DFT results

Mo2SiO6 (No. 4)
functional: r²SCAN
unit cell volume (72 atoms): 832.3 Å³